Calculated properties

Calculations on tetragonal GaHf2Sb3 in P-4m2 with PET-OMat-S (machine-learned potential) yield a unit cell volume (6 atoms) of 134.2 Å³ and a volume per atom of 22.36 Å³.

Calculations on hexagonal Cu4ThLi in P6_3mc with DFT-r2SCAN yield a unit cell volume of 186.7 Å³ and a number of atoms in the cell of 12.